First-principles data

According to r²SCAN, NaNd(SO4)2 [P-1, No. 2] (evaluated at temperature T = 300 K) has a median mean free path (MFP) of heat-conducting phonons of 13 nm, a v_median of heat-carrying phonons of 2.6 km s⁻¹ and a median τph (heat carriers) of 4.2 ps.
At the r²SCAN level, Rb2MgFeH6 [P-3m1, No. 164] (evaluated at temperature T = 300 K) shows a median mean free path (MFP) of heat-conducting phonons of 23 nm, a v_median of heat-carrying phonons of 5.5 km s⁻¹ and a median τph (heat carriers) of 3.7 ps.
At the r²SCAN level, strontium nitride hydride [R-3m, No. 166] (evaluated at temperature T = 300 K) shows a median mean free path (MFP) of heat-conducting phonons of 37 nm, a v_median of heat-carrying phonons of 2.5 km s⁻¹ and a median τph (heat carriers) of 13 ps.
According to r2SCAN+rVV10, PbThI6 [P-31c, No. 163] (evaluated at temperature T = 300 K) has a median mean free path (MFP) of heat-conducting phonons of 7.6 nm, a v_median of heat-carrying phonons of 0.99 km s⁻¹ and a median τph (heat carriers) of 7.8 ps.
At the r²SCAN level, La2NTeF [I-4m2, No. 119] (evaluated at temperature T = 300 K) shows a median mean free path (MFP) of heat-conducting phonons of 17 nm, a v_median of heat-carrying phonons of 2.2 km s⁻¹ and a median τph (heat carriers) of 8.0 ps.
According to r²SCAN, ordered Hf0.25Ti0.75O2 [P-1, No. 2] (evaluated at temperature T = 600 K) has a median mean free path (MFP) of heat-conducting phonons of 4.8 nm, a v_median of heat-carrying phonons of 3.3 km s⁻¹ and a median τph (heat carriers) of 1.4 ps.
At the r2SCAN+rVV10 level, CuGeS3 [P21/m] (at 600 K) shows a median mean free path (MFP) of heat-conducting phonons of 10 nm, a v_median of heat-carrying phonons of 2.5 km s⁻¹ and a median τph (heat carriers) of 3.8 ps.
At the r²SCAN level, Ca3IrO6 [R-3, No. 148] (evaluated at temperature T = 600 K) shows a median mean free path (MFP) of heat-conducting phonons of 29 nm, a v_median of heat-carrying phonons of 2.9 km s⁻¹ and a median τph (heat carriers) of 9.4 ps.
At the r²SCAN level, Mn3Al10 [P63/mmc] (at 300 K) shows a median mean free path (MFP) of heat-conducting phonons of 28 nm, a v_median of heat-carrying phonons of 4.0 km s⁻¹ and a median τph (heat carriers) of 6.5 ps.
At the r²SCAN level, strontium selenate [Cmcm, No. 63] (evaluated at temperature T = 300 K) shows a median mean free path (MFP) of heat-conducting phonons of 19 nm and a v_median of heat-carrying phonons of 2.9 km s⁻¹.
At the r²SCAN level, K2Sn2Si2O7 [P-3m1] (at 600 K) shows a median mean free path (MFP) of heat-conducting phonons of 8.7 nm, a v_median of heat-carrying phonons of 2.8 km s⁻¹ and a median τph (heat carriers) of 3.3 ps.
According to r²SCAN, LiGaGeO4 [R-3, No. 148] (evaluated at temperature T = 600 K) has a median mean free path (MFP) of heat-conducting phonons of 34 nm, a v_median of heat-carrying phonons of 2.8 km s⁻¹ and a median τph (heat carriers) of 11 ps.